Simulation summary

Q: What does r2SCAN meta-GGA give for AgHg2BS4 in Pmn21 (remark: signs depend on the cell's orientation)?
A: The electronic contribution to the Pockels coefficient r23 is -1.50 pm/V, the electronic contribution to the Pockels coefficient r51 is -1.23 pm/V, the electronic contribution to the Pockels coefficient r33 is 3.41 pm/V, the electronic contribution to the Pockels coefficient r42 is -1.36 pm/V and the electronic contribution to the Pockels coefficient r13 is -1.37 pm/V.

Q: What does r2SCAN and r2SCAN+rVV10 give for MgCdSe2 in R3m (remark: signs depend on the cell's orientation)?
A: The electronic contribution to the Pockels coefficient r22 is -1.70 pm/V, the electronic contribution to the Pockels coefficient r33 is 2.02 pm/V, the electronic contribution to the Pockels coefficient r13 is -0.89 pm/V and the electronic contribution to the Pockels coefficient r51 is -0.90 pm/V.

Q: What does r2SCAN meta-GGA give for CNa3O7PSr in P21, #4 (remark: signs depend on the cell's orientation)?
A: The electronic contribution to the Pockels coefficient r22 is -0.19 pm/V, the electronic contribution to the Pockels coefficient r41 is 0.02 pm/V, the electronic contribution to the Pockels coefficient r32 is 0.22 pm/V, the electronic contribution to the Pockels coefficient r61 is 0.09 pm/V, the electronic contribution to the Pockels coefficient r63 is 0.02 pm/V and the electronic contribution to the Pockels coefficient r52 is 0.02 pm/V.

Q: What does r2SCAN meta-GGA give for CuAlTeSe in I212121 (remark: signs depend on the cell's orientation)?
A: The electronic contribution to the Pockels coefficient r41 is -0.68 pm/V, the electronic contribution to the Pockels coefficient r52 is -0.69 pm/V and the electronic contribution to the Pockels coefficient r63 is -0.69 pm/V.